compound; symmetry; system; method; remark; surface energy [J/m2]; experimental value
alpha-quartz germanium dioxide(10-11) surface; -; 10.5 Å film; DFT-PBE; -; 1.23; -
La2IrSi3(10-11) surface; P6/mmm; -; DFT-r2SCAN; -; 1.37; -
Ni2ZrAl(0001) surface; P63/mmc; no spin; DFT-r2SCAN; -; 1.91; -
TmPdGe(031) surface; Imm2; -; DFT-r2SCAN; -; 1.26; -
BaThIr7; R-3m; (0001) surface, another cut; DFT-PBE; -; 0.78; -
tantalum (Ta); Im-3m; (110) slab, 18.8 Å film; DFT-PBEsol; doubtful: it includes the strain energy of another functional's geometry; 2.59; Ta (bcc, Im-3m): mean surface energy 2.9 J/m² (best value, extrapolated to 0 K)
BaAlSi(11-22) surface; P-6m2; -; r2SCAN+rVV10; -; 0.92; -
HfNbC2(11-20) surface; R-3m; 6.4 Å film; DFT-PBE; -; 3.27; -
WCoCuAl(110) surface; P4mm; 3.9 Å film; MACE-MPA-0 (machine-learned potential); -; 2.01; -
LiMgAlH6; P321; (30-32) surface; DFT-r2SCAN; -; 0.63; -
LiPd2Cu(110) surface; Fm-3m; 8.5 Å film; DFT-r2SCAN; doubtful: it includes the strain energy of another functional's geometry; 1.33; -
half-Heusler MgCuSb; F-43m; (110) surface; DFT-r2SCAN; -; 0.83; -
Cu2HfBr6(10-14) surface; R-3; -; r2SCAN+D4; -; 0.12; -
Ca2SnGe(010) surface; Amm2; 7.0 Å film; DFT-PBEsol; -; 0.93; -
CaGaSi; I41md; (112) surface; DFT-r2SCAN; -; 0.77; -
rock salt tin antimonide(001) surface; Fm-3m; 6.1 Å film; SevenNet-l3i5 (machine-learned potential); -; 0.12; -